DFT results

When rhombohedral Be₂Zn₃SSe₄ [R3m] is calculated with DFT-PBEsol, the B0 is 73 GPa.